Task: estimate the PET-OMat-S (machine-learned potential) result for SiGe2N4 (No. 11) ((010) biaxial strain, ε_∥ = +3%, ε_⊥ = 0).
Answer: energy relative to the unstrained cell 29.60 meV/atom and mean in-plane stress, positive in tension 12.40 GPa